cubic LiZnSb
functional: AM05
lowest Γ-point phonon frequency excluding acoustic modes (imaginary reported as negative): 151.7 cm-1

Ca2YAuO6 in Fm-3m, cubic
functional: r2SCAN
lowest Γ-point phonon frequency excluding acoustic modes (imaginary reported as negative): -227.6 cm-1
one-third of the trace of the high-frequency dielectric tensor: 4.875
zero-frequency electronic refractive index (directional average): 2.208
ne − no: 0.000